First-principles data

r2SCAN+rVV10 gives ordered Ba₀.₅Sr₀.₅O [R-3m] a unit cell volume (hexagonal axes) of 227.0 Å³ and a number of atoms in the cell of 12.

AM05 predicts that Ca2ZnGe [Fm-3m] has a volume of the unit cell (Z = 4) of 371.2 Å³.

HSE06 predicts that O6 Sn2 Zr1 [P4₂/mnm] has a volume of the conventional unit cell of 221.4 Å³ and a number of formula units Z of 2.

GGA-PBEsol gives Au1 Pd1 Sn2 [P-3m1] a unit cell volume (4 atoms) of 83.66 Å³ and a volume per atom of 20.91 Å³.

MACE-MPA-0 (machine-learned potential) predicts that C4 Ge1 Si4 Sn1 [P3m1] (remark: doubtful: it relaxed to a cell whose proportions differ from the given one's by over 8%) has a unit cell volume of 134.1 Å³ and a number of formula units Z of 1.

PBE+U gives F6 Fe1 Rb1 V1 [Imma] a unit cell volume of 598.0 Å³ and a number of atoms in the cell of 36.

PET-OMat-S (machine-learned potential) predicts that Hf1 Pd1 Sb1 [P-62m] has a unit cell volume (9 atoms) of 178.0 Å³ and a volume per atom of 19.78 Å³.

GGA-PBE predicts that Pr3 Sb1 Te3 [R3c] has a cell volume V (hexagonal axes) of 1329 Å³ and a number of atoms in the cell of 42.

GGA-PBEsol predicts that As1 In2 Sb1 [Pmm2] has a volume of the conventional unit cell of 98.28 Å³ and a number of formula units Z of 1.

optB88-vdW predicts that NaLi2AgIn2Ga2S8 [C2] has a cell volume of 754.5 Å³, a number of formula units Z of 2 and a volume per atom of 23.58 Å³.

r²SCAN gives Al1 Fe6 Y12 [Im-3] a unit-cell volume of 943.5 Å³ and a number of formula units Z of 2.

r²SCAN gives Co2GeP [P21/c] a volume of the conventional unit cell of 191.0 Å³ and a number of atoms in the cell of 16.

r2SCAN+rVV10 predicts that Cu1 I6 O1 Ru2 [C2/m] has a unit cell volume (80 atoms) of 2274 Å³.

GGA-PBEsol gives B1 Ga1 N3 Sb1 [Cm] a volume of the conventional unit cell (12 atoms) of 130.6 Å³.

r²SCAN predicts that GaInNAs [Pmn21] has a cell volume (8 atoms) of 149.9 Å³.

HSE06 gives Bi3 O9 Ru2 Sc1 [C2/m] a cell volume V (Z = 2) of 392.3 Å³ and a volume per atom of 13.08 Å³.